DFT results

Q: What does HSE06 give for Y₂GaAlN₄ (C2/m) (+0.5% [010] uniaxial strain)?
A: The average volume per atom is 11.6 A^3/atom.